{"formula": "Cd1 Mg2 S4 Zn1", "sg": "R3m", "xc": "SevenNet-l3i5 (machine-learned potential)", "lowest Γ-point phonon frequency excluding acoustic modes (imaginary reported as negative) [1/cm]": 37.97}
{"formula": "L12 MnZn₃", "xc": "r²SCAN", "remark": "not the ground state", "lowest Γ-point phonon frequency excluding acoustic modes (imaginary reported as negative) [1/cm]": 145.9}
{"formula": "Cs1 Na1 O4 Os1", "sg": "I-4", "case": "cell parameters taken from RbNaOsO₄", "xc": "r²SCAN", "lowest Γ-point phonon frequency excluding acoustic modes (imaginary reported as negative) [1/cm]": 77.22}
{"formula": "Ge1 Na1 Sb1", "sg": "R3m", "xc": "SevenNet-l3i5+D3(BJ) (machine-learned potential)", "remark": "doubtful: it relaxed to a cell whose proportions differ from the given one's by over 8%", "lowest Γ-point phonon frequency excluding acoustic modes (imaginary reported as negative) [1/cm]": 96.20}
{"formula": "Al7 As4 Sb3", "sg": "R3m", "xc": "SevenNet-0 (machine-learned potential)", "lowest Γ-point phonon frequency excluding acoustic modes (imaginary reported as negative) [1/cm]": 28.17}
{"formula": "Bi4 Se3", "sg": "R-3m", "xc": "r²SCAN+D3(BJ)", "lowest Γ-point phonon frequency excluding acoustic modes (imaginary reported as negative) [1/cm]": 13.98}
{"formula": "Cd1 Sb2 Sr2", "sg": "Cmc2₁", "case": "uniaxial [001] strain of +1%", "xc": "PBEsol", "lowest Γ-point phonon frequency excluding acoustic modes (imaginary reported as negative) [1/cm]": 50.87}
{"formula": "Mg1 S2 Te4 Zn5", "sg": "P3m1", "case": "pressurized to 6 GPa", "xc": "PBEsol", "lowest Γ-point phonon frequency excluding acoustic modes (imaginary reported as negative) [1/cm]": 16.64}